Simulation summary

Sr2ZrNbO6 [P4/mmm]; r2SCAN; incompressibility 175 GPa
Al5P2As2Sb [Imm2], at 2 GPa; r2SCAN; average volume per atom 22.5 Å3/atom
Ir4 La2 P3 Ti1 [P-4m2, #115]; r2SCAN; DOS(EF) (with SOC) 0.47 per eV per atom; atomization energy per atom with SOC 5.89 eV per atom
As2 Au1 Ge1 [C2/m, #12], +1.5% biaxial strain in the (010) plane; optB88-vdW; electronic density of states near the Fermi level (within about 0.2 eV) 0.384 states/eV per atom; mean carrier speed at the Fermi energy 8.471 10⁵ m/s
C1 N1 Sn1 Zr3 [P-3m1, #164]; r2SCAN; elastic constant C11 308 GPa; elastic constant C12 89.8 GPa; elastic constant C13 107 GPa; elastic constant C33 294 GPa; elastic constant C44 108 GPa; elastic constant C14 -1.4 GPa
Al2 Cl8 Sr1 [P2/c, #13]; r²SCAN+rVV10; electric field gradient (EFG) Vzz at strontium nuclei -1.09 ×10²¹ V/m²; asymmetry parameter of the electric field gradient at Sr 0.55; magnitude of e²qQ/h at the Sr site 8.05 MHz; highest pure quadrupole resonance frequency of strontium 1.31 MHz; electric field gradient (EFG) Vzz at aluminum nuclei -0.56 ×10²¹ V/m²; asymmetry parameter of the electric field gradient at Al 0.41
Al1 Sn1 Zr2 [I4/mmm, #139]; HSE06; lowest zone-center optical phonon frequency (negative if imaginary) 124.0 cm^-1
Ca4 Mn1 O5 [R-3m, #166]; r²SCAN+U; magnetic moment per atom 0.00 μB per atom
HfTa2Ge2 [P4/mbm]; r2SCAN; formation energy from the elements -0.47 eV per atom
In3 Pt2 Sc1 Ti2 [Amm2, #38]; r2SCAN; average net Bader charge per Sc atom 1.57 e; average net Bader charge per Ti atom 1.42 e; average net Bader charge per Pt atom -1.80 e; average net Bader charge per In atom -0.27 e
Br1 O1 Sm1 [P4/nmm, #129]; rev-vdW-DF2; magnetic moment per atom 1.67 μB per atom
Al1 Ge1 P1 [P3m1, #156], conduction-band electrons; r²SCAN + SOC (remark: The undoped crystal's own electrons and holes change the coefficient by 10 μV/K or more up to 10¹⁸ per cm³ at 900 K, and the second set's often at heavier doping and lower temperature too. Those values hang on the gap, and on giving electrons and holes the same relaxation time. r2SCAN usually makes a gap too narrow. HSE06 gives these bands a gap of 1.20 eV); maximum power factor per unit relaxation time (PF/τ) at 300 K 15 ×10¹⁰ W/(m K² s); maximum power factor per unit relaxation time (PF/τ) at 600 K 44 ×10¹⁰ W/(m K² s); maximum power factor per unit relaxation time (PF/τ) at 900 K 86 ×10¹⁰ W/(m K² s)
CaPd2P2 [I4/mmm]; r2SCAN; high-energy cut-off of the phonon spectrum 57 meV
pyrochlore Sc2Si2O7 [Fd-3m, #227], N on the O site, site 8a at 0.12 0.12 0.12, in the growth that favours it most; r²SCAN with HSE06 band edges; formation energy at the VBM for charge state +2 1.61 eV; formation energy at the VBM for charge state -1 4.28 eV
B2 Ti2 Zn1 [Cmmm, #65]; r2SCAN; unscreened Drude plasma energy 3.69 eV; minimum unscreened plasma energy over polarizations 3.29 eV; ħω of the lowest plasmon 11.12 eV; solar absorptance of an opaque sample 49 %; visible light transmission (VLT) through a 10 nm film 26 %; spectral extent of optical hyperbolicity 0.00 eV
C8H7NO3 [Pc, #7]; r²SCAN+rVV10; carbon 2p occupation number per atom 2.6; carbon 2p band centre (filled states only, valence band top at zero) -4.90 eV; hydrogen 1s occupation number per atom 0.6; hydrogen 1s band centre (filled states only, valence band top at zero) -6.19 eV; oxygen 2p occupation number per atom 4.7; oxygen 2p band centre (filled states only, valence band top at zero) -3.76 eV
Ba2SiP4-oP56; r²SCAN+rVV10; distance to the convex hull 11 meV per atom; atomization energy per atom 4.31 eV per atom; mass density 3.90 g/cm³
Ga6 La1 Pt1 [P4/mmm, #123]; r2SCAN; plasma frequency 4.8 eV; ⟨v_F²⟩^(1/2) 0.77 ×10⁶ m/s; D(EF) including both spins 0.28 per eV per atom; electron–phonon coupling constant λ 0.44; λtr 0.43; phonon energy at which the cumulative transport electron-phonon coupling reaches half its total 12 meV
Pb4Zr3TiO12 [Pm]; r2SCAN (remark: signs depend on the cell's orientation); Pockels coefficient r33 15.3 pm/V; Pockels coefficient r62 -10.8 pm/V; Pockels coefficient r21 -6.76 pm/V; Pockels coefficient r53 -6.55 pm/V; Pockels coefficient r11 -5.20 pm/V; Pockels coefficient r42 3.06 pm/V
C1 Mn2 Si2 Sr2 [C2/m, #12]; r2SCAN; elastic shear modulus 52.9 GPa; modulus of elasticity in tension 124 GPa; ν 0.18; mass density 4.36 g/cm³; hydrostatic bulk modulus 63.5 GPa; AU 0.39
S3 Sn2 [P2_1/m, #11]; HSE06 + SOC; intrinsic S at 900 K -125 μV/K
Cu1 In1 S2 [Pnma, #62]; r2SCAN; copper 3d occupation number per atom 9.7; copper 3d band centre (filled states only, valence band top at zero) -1.67 eV; indium 5s occupation number per atom 1.0; indium 5s band centre (filled states only, valence band top at zero) -6.15 eV; indium 5p occupation number per atom 1.5; sulfur 3p occupation number per atom 4.8
Ag1 F8 Lu1 Sr2 [I4/mmm, #139]; r²SCAN+D3(BJ)-ATM; formation energy from the elements -3.79 eV per atom
amorphous Si72Sc28 oxide; a learned potential; ρ 2.523 g/cm³; atomic density 69.447 atoms/nm³; average cation coordination 4.379